Computed values

At the r2SCAN+rVV10 level, La₄Sb₂N₂S in C2/m shows an imaginary part of the dielectric constant due to interband transitions at 0.5 eV of 1.1, an imaginary part of the dielectric constant due to interband transitions at 0.75 eV of 1.9, an imaginary part of the dielectric constant due to interband transitions at 1 eV of 1.8, an imaginary part of the dielectric constant due to interband transitions at 1.25 eV of 2.3, an imaginary part of the dielectric constant due to interband transitions at 1.5 eV of 3.0 and an imaginary part of the dielectric constant due to interband transitions at 2 eV of 3.4. At the r2SCAN level, Sc2IrAg in Fm-3m shows an imaginary part of the dielectric constant due to interband transitions at 0.5 eV of 43, an imaginary part of the dielectric constant due to interband transitions at 0.75 eV of 42, an imaginary part of the dielectric constant due to interband transitions at 1 eV of 34, an imaginary part of the dielectric constant due to interband transitions at 1.25 eV of 20, an imaginary part of the dielectric constant due to interband transitions at 1.5 eV of 11 and an imaginary part of the dielectric constant due to interband transitions at 2 eV of 12. According to r2SCAN, GaNi₁₀B₃ in Fm3̄m has an imaginary part of the dielectric constant due to interband transitions at 0.5 eV of 93, an imaginary part of the dielectric constant due to interband transitions at 0.75 eV of 67, an imaginary part of the dielectric constant due to interband transitions at 1 eV of 57, an imaginary part of the dielectric constant due to interband transitions at 1.25 eV of 38, an imaginary part of the dielectric constant due to interband transitions at 1.5 eV of 28 and an imaginary part of the dielectric constant due to interband transitions at 2 eV of 20. At the r2SCAN level, MoPt6Zn in P4/mmm shows an imaginary part of the dielectric constant due to interband transitions at 3 eV of 20 and an imaginary part of the dielectric constant due to interband transitions at 5 eV of 6.6.